Computed values

According to r2SCAN, hexagonal ZnTe in P63mc has a unit cell volume of 228.4 Å³ and a number of atoms in the cell of 8.
According to r2SCAN, orthorhombic Y7SiS5 in Cmcm has a unit cell volume (Z = 4) of 1166 Å³.
According to r2SCAN, orthorhombic MgCoZn in Imma has a unit cell volume (Z = 4) of 173.2 Å³.
At the r2SCAN level, tetragonal Zn4CdS3Se2 in I4mm shows a unit cell volume of 388.7 Å³, a number of formula units Z of 2 and a volume per atom of 19.44 Å³.
According to r2SCAN+D3, monoclinic LiN3 in C2/m has a unit cell volume (8 atoms) of 83.76 Å³.
At the r2SCAN+U level, rhombohedral Na4Cu3FeO8 in R-3m shows a unit cell volume (hexagonal axes) of 489.1 Å³ and a number of atoms in the cell of 48.
According to LDA, Ga2SbBi in I-42d has a unit cell volume (16 atoms) of 464.7 Å³.
According to r2SCAN, tetragonal Rb7CuF9 in P4/mmm has a unit cell volume of 343.1 Å³ and a number of atoms in the cell of 17.
According to PBE+U, CsRbMnHgF6 in I-4m2 (remark: doubtful) has a unit cell volume of 361.1 Å³ and a number of formula units Z of 2.
According to PET-OMat-S (machine-learned potential), orthorhombic CuAuSn8 in C222 has a unit cell volume (20 atoms) of 511.4 Å³.
According to MACE-MPA-0 (machine-learned potential), cubic K2RuZnC6N6 in Fm-3m has a unit cell volume (64 atoms) of 1200 Å³ and a volume per atom of 18.75 Å³.
According to r2SCAN, InGaAsSb in Pmm2 has a unit cell volume (4 atoms) of 114.8 Å³.
According to AM05, rhombohedral AuCd in R-3m has a unit cell volume (hexagonal axes) of 108.2 Å³ and a number of atoms in the cell of 6.
According to r2SCAN, tetragonal LiMg2NS in P4/mmm has a unit cell volume (Z = 1) of 66.61 Å³.
According to r2SCAN, rhombohedral Bi6RhO12 in R-3 has a unit cell volume (hexagonal axes, Z = 3) of 847.0 Å³.
At the PBEsol level, orthorhombic NbVN2 in Imm2 shows a unit cell volume of 76.61 Å³ and a number of formula units Z of 2.
According to r2SCAN, trigonal Cs4BaSr3Sb3AsO12 in P3 has a unit cell volume (24 atoms) of 535.2 Å³ and a volume per atom of 22.30 Å³.
At the r2SCAN level, orthorhombic Y6Ir5Cu in Immm shows a unit cell volume (Z = 2) of 480.7 Å³.
According to LDA, MgHgSe2 in P4/mmm has a unit cell volume of 85.23 Å³ and a number of formula units Z of 1.
According to GFN1-xTB (tight binding), rhombohedral GaAlPAs in R3m has a unit cell volume (hexagonal axes) of 266.3 Å³ and a number of atoms in the cell of 12.
At the r2SCAN level, CoAgAl2 in P4/mmm shows a unit cell volume (Z = 1) of 55.17 Å³.
At the PET-OMAD-S (machine-learned potential) level, cubic Mo6AlSn in Pm-3 shows a unit cell volume (Z = 1) of 124.6 Å³.
At the r2SCAN level, hexagonal Pd2TlSb in P-6m2 shows a unit cell volume of 83.60 Å³, a number of atoms in the cell of 4 and a volume per atom of 20.90 Å³.
At the HSE06 level, trigonal VTa4NbC6 in P-3m1 shows a unit cell volume of 127.8 Å³ and a number of formula units Z of 1.
At the r2SCAN level, CaYHg2 in Fm-3m shows a unit cell volume of 410.1 Å³ and a number of formula units Z of 4.
According to r2SCAN, tetragonal YFe2B2 in I4/mmm has a unit cell volume of 119.2 Å³ and a number of formula units Z of 2.
According to r2SCAN+U, trigonal Rb2WF6 in P-3m1 has a unit cell volume of 150.5 Å³ and a number of atoms in the cell of 9.
At the r2SCAN level, hexagonal Ti4GaAlN2 in P-6m2 shows a unit cell volume of 103.8 Å³, a number of atoms in the cell of 8 and a volume per atom of 12.98 Å³.
At the r2SCAN level, hexagonal LaAgCd in P-6m2 shows a unit cell volume of 76.56 Å³ and a number of formula units Z of 1.
At the PBE level, rhombohedral AgGaSbCl in R3m shows a unit cell volume (hexagonal axes) of 353.1 Å³ and a number of atoms in the cell of 12.
At the PET-OMat-S (machine-learned potential) level, Hf3B2N in P-3m1 shows a unit cell volume of 79.39 Å³ and a number of formula units Z of 1.
At the r2SCAN+rVV10 level, Cu2NS4 in C2/m shows a unit cell volume of 1931 Å³ and a number of formula units Z of 16.